Compound, Space group, Theory, Result
Ca1 Ge2 Mg1 Ni1, I-4m2, r2SCAN, energy above the convex hull 92 meV atom⁻¹; cohesive energy 3.69 eV atom⁻¹; Fermi-level density of states 0.38 per eV per atom; bare electronic specific heat coefficient γ 4.45 mJ/(mol K²); density ρ 4.82 g/cm3
Au1 Hf5 Rh6, Immm, r2SCAN, energy above the convex hull 17 meV atom⁻¹; cohesive energy 6.55 eV atom⁻¹; Fermi-level density of states 0.49 per eV per atom; bare electronic specific heat coefficient γ 13.8 mJ/(mol K²); density ρ 14.03 g/cm3; ΔHf (incl. SOC) -0.902 eV atom⁻¹
Ca1 Cu9 Y2, R-3m, r2SCAN, energy above the convex hull 40 meV atom⁻¹; cohesive energy 3.93 eV atom⁻¹; Fermi-level density of states 0.57 per eV per atom; bare electronic specific heat coefficient γ 16.2 mJ/(mol K²); density ρ 6.98 g/cm3
B1 Ga3 Ta5, P63/mcm, r2SCAN, energy above the convex hull 0.0 meV atom⁻¹; cohesive energy 6.55 eV atom⁻¹; Fermi-level density of states 0.24 per eV per atom; bare electronic specific heat coefficient γ 5.13 mJ/(mol K²); density ρ 13.59 g/cm3; ΔHf (incl. SOC) -0.506 eV atom⁻¹
Ge2 Sb2 Ti5, Cmce, r2SCAN, energy above the convex hull 0.0 meV atom⁻¹; cohesive energy 4.70 eV atom⁻¹; Fermi-level density of states 0.56 per eV per atom; bare electronic specific heat coefficient γ 11.88 mJ/(mol K²); density ρ 6.43 g/cm3; ΔHf (incl. SOC) -0.669 eV atom⁻¹
W7Mn, R-3m, r2SCAN, energy above the convex hull 82 meV atom⁻¹; cohesive energy 7.29 eV atom⁻¹; Fermi-level density of states 0.48 per eV per atom; bare electronic specific heat coefficient γ 9.12 mJ/(mol K²); density ρ 17.88 g/cm3; ΔHf (incl. SOC) 0.086 eV atom⁻¹
Ba1 Ca1 Pd2, R-3m, r2SCAN, energy above the convex hull 93 meV atom⁻¹; cohesive energy 3.62 eV atom⁻¹; Fermi-level density of states 0.23 per eV per atom; bare electronic specific heat coefficient γ 2.16 mJ/(mol K²); density ρ 5.82 g/cm3
As1 Bi2 Rb3, C2/c, r²SCAN+rVV10, energy above the convex hull 50 meV atom⁻¹; cohesive energy 2.24 eV atom⁻¹; Fermi-level density of states 0.37 per eV per atom; bare electronic specific heat coefficient γ 5.22 mJ/(mol K²); density ρ 5.02 g/cm3; ΔHf (incl. SOC) -0.475 eV atom⁻¹